Calculated properties

Sc3PdGa2 (P4/mmm) was studied in mBEEF, where its cell volume V equals 110.6 Å³ and its number of formula units Z equals 1.
ZnNiSb2O5 (P-1) was studied in r²SCAN+U+rVV10, where its cell volume V (18 atoms) equals 277.4 Å³ and its volume per atom equals 15.41 Å³.
Mg3Al4Mo(HPO4)4(PO4)4·8H2O (P1) was studied in r²SCAN, where its cell volume V equals 761.5 Å³ and its number of formula units Z equals 1.
HoNi3B2 (P6/mmm) was studied in MACE-MPA-0 (machine-learned potential) (remark: not the ground state), where its cell volume V equals 66.58 Å³, its number of formula units Z equals 1 and its volume per atom equals 11.10 Å³.
Within HSE06, Ag8SnSe6 (Pmn2_1) (remark: it relaxed far from the starting structure) is found to have a cell volume V of 710.1 Å³ and a number of atoms in the cell of 30.
Within PBEsol, HfNbTa2Ge2 (Cmcm) is found to have a cell volume V (24 atoms) of 417.8 Å³.
Within PBEsol, NaAlVO4 (I-4) is found to have a cell volume V of 205.0 Å³ and a number of atoms in the cell of 14.
Within PBEsol, spinel zinc indate (Fd-3m) is found to have a cell volume V of 713.0 Å³ and a number of atoms in the cell of 56.
HfNbMnFe (F-43m) was studied in PBEsol, where its cell volume V (Z = 4) equals 230.6 Å³.
L21 Mn2VAl was studied in PET-OMATPES (a learned potential that was trained on r²SCAN), at its own relaxed structure and not DFT's, where its cell volume V equals 222.9 Å³ and its number of formula units Z equals 4.
Rb2CsIrCl6 (I4/m) was studied in SCAN0, where its cell volume V (20 atoms) equals 639.8 Å³.
β-cristobalite silicon(IV) oxide (I-42d) was studied in SCAN+rVV10, where its cell volume V (12 atoms) equals 175.9 Å³.
Within PBEsol, half-Heusler lithium magnesium nitride is found to have a cell volume V (Z = 4) of 122.4 Å³.
Within PBEsol, Zr4Au3In (P4/mmm) is found to have a cell volume V (Z = 1) of 155.2 Å³.
Ti6GaSn2 (P-62m) was studied in HSE12s, where its cell volume V (Z = 1) equals 161.1 Å³.
copper(I) ferrite (CuFeO2) (P4_2/mmc) was studied in r²SCAN+U, where its cell volume V equals 113.4 Å³ and its number of formula units Z equals 2.
Within PBEsol, manganese monotelluride (MnTe) (I-4m2) is found to have a cell volume V (Z = 2) of 115.6 Å³.
Within GFN1-xTB (tight binding), Ga2AlP2As (I-4m2) is found to have a cell volume V (Z = 2) of 269.3 Å³ and a volume per atom of 22.44 Å³.
Within PBEsol, CoPtSi4 (R-3m) is found to have a cell volume V (hexagonal axes) of 253.9 Å³ and a number of atoms in the cell of 18.
silver(I) sulfide (Ag2S) (Pn-3m) was studied in r²SCAN, where its cell volume V (Z = 2) equals 156.1 Å³ and its volume per atom equals 26.02 Å³.
Ag6CdHg2Sn3S6Se6 (P1) was studied in r²SCAN, where its cell volume V (24 atoms) equals 632.3 Å³.
Within PBEsol, B3NP2 (Imm2) is found to have a cell volume V of 114.1 Å³, a number of atoms in the cell of 12 and a volume per atom of 9.509 Å³.
GaBiTe2 (R-3m) was studied in PBEsol, where its cell volume V (hexagonal axes, 12 atoms) equals 353.4 Å³.
Within r²SCAN, Mg2FeCuGa4 (Amm2) is found to have a cell volume V (Z = 2) of 256.2 Å³.